First-principles data

Formula	Space group	Method	Remark	Mixing energy relative to InSbS2Se and InSbTe2Se in the P21/m structure [meV/atom]
In2Sb2TeS3Se2	Pm, no. 6	HSE06+D3(BJ)	doubtful: the cell and its end members may not have kept one structure	40.75